Calculations on 1T'-MoTe$_2$ (001) on LuVO$_4$ (100) with r2SCAN+rVV10 (remark: this method failed a lab check: work of separation) yield an ideal work of separation of 0.404 J/m^2.

Calculations on Na2HgTe2 (space group Ibam) with r2SCAN+rVV10 yield an energy above the hull (EAH) of 16 meV atom⁻¹, an energy of cohesion of 2.31 eV atom⁻¹, a ρ$_{calc}$ of 5.47 g cm⁻³ and a heat of formation with spin-orbit effects included of -0.717 eV atom⁻¹.

Calculations on BaIn2Ga2 (space group I4/mmm) (+2.4% biaxial strain in the (110) plane) with r²SCAN yield a lowest Γ-point phonon frequency excluding acoustic modes (imaginary reported as negative) of 43.95 cm-1.

With r²SCAN, we obtain for tetragonal WCoPt$_2$ (space group I4/mmm, No. 139) a magnetic moment per atom of 0.00 μB per atom.

With r²SCAN, we obtain for Mg8Bi (space group I4/mmm) a real part of the relative permittivity at 633 nm of -25 and an imaginary dielectric function ε$_2$(633 nm) of 15.

With r2SCAN shifted to the HSE06 gap, we obtain for monoclinic Ca$_2$Ti$_3$O$_8$ (space group C2/m, No. 12) a zero-frequency electronic refractive index of 2.07, an optical dielectric constant of 4.27, an optical constant n at 589 nm of 2.12, a long-wavelength Δn of 0.123, a birefringence Δn at 589 nm of 0.140 and an Abbe value of 26.

Calculations on antiperovskite Pr$_3$InN with r²SCAN yield a shear modulus of 54 GPa and a Young's modulus of elasticity of 131 GPa.

Calculations on NdZn (100) on CuS$_2$ (100) with r2SCAN+rVV10 yield an ideal work of separation of 5.09 J/m^2, a shortest nearest-neighbor distance across the interface of 2.39 Å and a ΔΦ (NdZn relative to CuS$_2$) of -2.26 eV.